Simulation summary

Task: estimate the PBEsol result for Pb$_{4}$Ga$_{4}$GeS$_{12}$ (P$\bar{4}$2$_{1}$c) (biaxially strained by +2.4% in the (001) plane).
Answer: ΔE vs. the undeformed cell 5.029 meV atom⁻¹ and average in-plane stress (tensile positive) 1.413 GPa

Q: What does LDA give for RbKBrI (P4/mmm) (biaxially strained by +0.8% in the (110) plane)?
A: The ΔE vs. the undeformed cell is 0.677 meV atom⁻¹ and the average in-plane stress (tensile positive) is 0.337 GPa.

Q: What does SevenNet-l3i5 (machine-learned potential) give for rock-salt NaF (Fm-3m) (+0.8% biaxial strain in the (001) plane)?
A: The ΔE vs. the undeformed cell is 0.472 meV atom⁻¹ and the average in-plane stress (tensile positive) is 0.716 GPa.

Q: What does LDA give for Sn$_{4}$GeTe$_{5}$ (I4) (+3.38% shear, axes [100] and [001])?
A: The ΔE vs. the undeformed cell is 1.687 meV atom⁻¹ and the τ$_{shear}$ is 0.549 GPa.